Simulation summary

r2SCAN with hybrid band edges run on a-HfO₂/silicon(100) heterojunction (remark: a learned potential made the glass; doubtful; this method failed its lab check) finished: CBM of HfO₂ above the VBM of Si = 2.23 eV